formula, symmetry, method, result
La2FeS4, P-1, HSE06+D3, unit cell volume (14 atoms) 329.3 Å³
BiAsO4, No. 60, r²SCAN, unit cell volume 315.6 Å³; number of formula units Z 4
CePtSi, No. 62, r²SCAN, unit cell volume (Z = 4) 240.1 Å³
Cd5ZnSe2Te4, P3m1, Stillinger-Weber (force field), unit cell volume 370.0 Å³; number of atoms in the cell 12
YFe2Sn2, No. 139, PET-OMat-S (machine-learned potential), unit cell volume 205.0 Å³; number of formula units Z 2
Y4SbS3, No. 139, optB88-vdW, unit cell volume (16 atoms) 376.5 Å³; volume per atom 23.53 Å³
orthorhombic tridymite (SiO2), C2221, revPBE, unit cell volume 387.8 Å³; number of formula units Z 8
Cs2GaTaSe4S, No. 5, r2SCANh, unit cell volume (36 atoms) 1185 Å³; volume per atom 32.92 Å³